Computed values

With MACE-MPA-0 (machine-learned potential), we obtain for hexagonal Li₅Ag [P6̄2m, No. 189] a unit cell volume of 108.0 Å³ and a number of atoms in the cell of 6.